First-principles data

Calculations on FeAl2B2 (space group P4/mbm) with r2SCAN yield an electric field gradient Vzz at Fe of 9.62 ×10²¹ V/m², a Fe quadrupolar asymmetry parameter ηQ of 0.00, an electric field gradient Vzz at Al of 1.16 ×10²¹ V/m², an Al quadrupolar asymmetry parameter ηQ of 0.77, a modulus of the aluminum nuclear quadrupole coupling e²Qq/h of 4.12 MHz and an Al NQR frequency ν_NQR (highest line) of 1.13 MHz.
With r2SCAN, we obtain for Al6ZrSc5 (space group Immm) an electric field gradient Vzz at Zr of 0.32 ×10²¹ V/m², a Zr quadrupolar asymmetry parameter ηQ of 0.49, a modulus of the zirconium nuclear quadrupole coupling e²Qq/h of 1.36 MHz and a Zr NQR frequency ν_NQR (highest line) of 0.391 MHz.
With r2SCAN+rVV10, we obtain for CuFr2AsBr6 (space group Fm-3m) an electric field gradient Vzz at Fr of 0.00 ×10²¹ V/m², an electric field gradient Vzz at Cu of 0.00 ×10²¹ V/m², an electric field gradient Vzz at As of 0.00 ×10²¹ V/m², an electric field gradient Vzz at Br of 39.6 ×10²¹ V/m², a Br quadrupolar asymmetry parameter ηQ of 0.00 and a modulus of the bromine nuclear quadrupole coupling e²Qq/h of 296 MHz.
With r2SCAN, we obtain for Ga4Cu3NiLa2 (space group P-4m2) an electric field gradient Vzz at La of 3.73 ×10²¹ V/m², a La quadrupolar asymmetry parameter ηQ of 0.07, a modulus of the lanthanum nuclear quadrupole coupling e²Qq/h of 18.6 MHz, a La NQR frequency ν_NQR (highest line) of 3.98 MHz, an electric field gradient Vzz at Ni of 0.78 ×10²¹ V/m² and a Ni quadrupolar asymmetry parameter ηQ of 0.00.
Calculations on Ir6Hf2B (space group Fm-3m) with r2SCAN yield an electric field gradient Vzz at Hf of 0.00 ×10²¹ V/m² and an electric field gradient Vzz at B of 0.00 ×10²¹ V/m².
Calculations on Mg3Ni (space group P42/mnm) with r2SCAN yield an electric field gradient Vzz at Ni of -1.50 ×10²¹ V/m², a Ni quadrupolar asymmetry parameter ηQ of 0.19, a modulus of the nickel nuclear quadrupole coupling e²Qq/h of 5.87 MHz and a Ni NQR frequency ν_NQR (highest line) of 2.95 MHz.
Calculations on Al3NiMg3Si2 (space group P-62m) with r2SCAN yield an electric field gradient Vzz at Si of -0.47 ×10²¹ V/m² and a Si quadrupolar asymmetry parameter ηQ of 0.00.
With r2SCAN, we obtain for AlPd6Nb (space group P4/mmm) an electric field gradient Vzz at Nb of 1.47 ×10²¹ V/m², a Nb quadrupolar asymmetry parameter ηQ of 0.00, a modulus of the niobium nuclear quadrupole coupling e²Qq/h of 11.4 MHz, a Nb NQR frequency ν_NQR (highest line) of 1.90 MHz and an electric field gradient Vzz at Al of -0.01 ×10²¹ V/m².
Calculations on Ag5Mg (space group Cmmm) with r2SCAN yield an electric field gradient Vzz at Mg of 0.09 ×10²¹ V/m², a Mg quadrupolar asymmetry parameter ηQ of 0.71, a modulus of the magnesium nuclear quadrupole coupling e²Qq/h of 0.456 MHz and a Mg NQR frequency ν_NQR (highest line) of 0.127 MHz.
With r2SCAN+U+rVV10, we obtain for Mn3CuO8 (space group R-3m) an electric field gradient Vzz at Cu of -1.47 ×10²¹ V/m², a Cu quadrupolar asymmetry parameter ηQ of 0.00, a modulus of the copper nuclear quadrupole coupling e²Qq/h of 7.85 MHz, a Cu NQR frequency ν_NQR (highest line) of 3.92 MHz, an electric field gradient Vzz at Mn of 2.08 ×10²¹ V/m² and a Mn quadrupolar asymmetry parameter ηQ of 0.08.
Calculations on WNbTa (space group C2/m) with r2SCAN yield an electric field gradient Vzz at Ta of 2.66 ×10²¹ V/m², a Ta quadrupolar asymmetry parameter ηQ of 0.16, a modulus of the tantalum nuclear quadrupole coupling e²Qq/h of 204 MHz, a Ta NQR frequency ν_NQR (highest line) of 43.5 MHz, an electric field gradient Vzz at Nb of -1.38 ×10²¹ V/m² and a Nb quadrupolar asymmetry parameter ηQ of 0.21.
With r2SCAN, we obtain for Ba3MgRuIrO9 (space group P-3m1) an electric field gradient Vzz at Ru of -0.97 ×10²¹ V/m², a Ru quadrupolar asymmetry parameter ηQ of 0.32, a modulus of the ruthenium nuclear quadrupole coupling e²Qq/h of 10.8 MHz and a Ru NQR frequency ν_NQR (highest line) of 3.17 MHz.
With r2SCAN, we obtain for MgIn14Bi (space group Amm2) an electric field gradient Vzz at Mg of 0.28 ×10²¹ V/m², a Mg quadrupolar asymmetry parameter ηQ of 0.68, a modulus of the magnesium nuclear quadrupole coupling e²Qq/h of 1.34 MHz, a Mg NQR frequency ν_NQR (highest line) of 0.375 MHz, an electric field gradient Vzz at Bi of -27.7 ×10²¹ V/m² and a Bi quadrupolar asymmetry parameter ηQ of 0.00.
Calculations on In3Pt4Sr2 (space group Cmce) with r2SCAN yield an electric field gradient Vzz at Sr of 3.28 ×10²¹ V/m², a Sr quadrupolar asymmetry parameter ηQ of 0.07, a modulus of the strontium nuclear quadrupole coupling e²Qq/h of 24.2 MHz and a Sr NQR frequency ν_NQR (highest line) of 4.03 MHz.
Calculations on C4H5N3S (space group P-1) with r2SCAN+rVV10 yield an electric field gradient Vzz at S of -22.0 ×10²¹ V/m², a S quadrupolar asymmetry parameter ηQ of 0.80, a modulus of the sulfur nuclear quadrupole coupling e²Qq/h of 37.0 MHz and a S NQR frequency ν_NQR (highest line) of 20.4 MHz.
With r2SCAN, we obtain for Zn4PtBa (space group Pmma) an electric field gradient Vzz at Ba of -6.74 ×10²¹ V/m², a Ba quadrupolar asymmetry parameter ηQ of 0.31, a modulus of the barium nuclear quadrupole coupling e²Qq/h of 38.4 MHz and a Ba NQR frequency ν_NQR (highest line) of 19.5 MHz.
Calculations on EuPSe3 (space group P21/c) with r2SCAN+rVV10 yield an electric field gradient Vzz at Eu of -4.07 ×10²¹ V/m², a Eu quadrupolar asymmetry parameter ηQ of 0.70, a modulus of the europium nuclear quadrupole coupling e²Qq/h of 88.9 MHz, a Eu NQR frequency ν_NQR (highest line) of 24.7 MHz, an electric field gradient Vzz at P of 0.49 ×10²¹ V/m² and a P quadrupolar asymmetry parameter ηQ of 0.77.
With r2SCAN, we obtain for Al8GaRh2 (space group C2/m) an electric field gradient Vzz at Rh of -2.45 ×10²¹ V/m², a Rh quadrupolar asymmetry parameter ηQ of 0.60, an electric field gradient Vzz at Ga of -3.82 ×10²¹ V/m², a Ga quadrupolar asymmetry parameter ηQ of 0.57, a modulus of the gallium nuclear quadrupole coupling e²Qq/h of 15.8 MHz and a Ga NQR frequency ν_NQR (highest line) of 8.32 MHz.
With r2SCAN+rVV10, we obtain for Mg3ZnTe4 (space group P-43m) an electric field gradient Vzz at Mg of 0.30 ×10²¹ V/m², a Mg quadrupolar asymmetry parameter ηQ of 0.00, a modulus of the magnesium nuclear quadrupole coupling e²Qq/h of 1.46 MHz, a Mg NQR frequency ν_NQR (highest line) of 0.439 MHz, an electric field gradient Vzz at Zn of 0.00 ×10²¹ V/m² and an electric field gradient Vzz at Te of 12.7 ×10²¹ V/m².
With r2SCAN, we obtain for Sn3Pd12Nb (space group P4/mmm) an electric field gradient Vzz at Nb of 1.53 ×10²¹ V/m², a Nb quadrupolar asymmetry parameter ηQ of 0.00, a modulus of the niobium nuclear quadrupole coupling e²Qq/h of 11.9 MHz and a Nb NQR frequency ν_NQR (highest line) of 1.98 MHz.
With r2SCAN, we obtain for SnPd6Li5 (space group Cmmm) an electric field gradient Vzz at Sn of -0.63 ×10²¹ V/m² and a Sn quadrupolar asymmetry parameter ηQ of 0.93.
Calculations on Cd2LiRb3F9 (space group P-3m1) with r2SCAN yield an electric field gradient Vzz at Li of -0.01 ×10²¹ V/m², an electric field gradient Vzz at Cd of 0.67 ×10²¹ V/m² and a Cd quadrupolar asymmetry parameter ηQ of 0.00.
With r2SCAN, we obtain for In3RuY3Si2 (space group P-62m) an electric field gradient Vzz at In of -17.5 ×10²¹ V/m², an In quadrupolar asymmetry parameter ηQ of 0.32, a modulus of the indium nuclear quadrupole coupling e²Qq/h of 327 MHz, an In NQR frequency ν_NQR (highest line) of 54.0 MHz, an electric field gradient Vzz at Si of -2.90 ×10²¹ V/m² and a Si quadrupolar asymmetry parameter ηQ of 0.00.
With r2SCAN+rVV10, we obtain for NaIn2PaBr8 (space group P2/m) an electric field gradient Vzz at Na of -0.40 ×10²¹ V/m², a Na quadrupolar asymmetry parameter ηQ of 0.82, a modulus of the sodium nuclear quadrupole coupling e²Qq/h of 1.01 MHz, a Na NQR frequency ν_NQR (highest line) of 0.561 MHz, an electric field gradient Vzz at In of 8.71 ×10²¹ V/m² and an In quadrupolar asymmetry parameter ηQ of 0.37.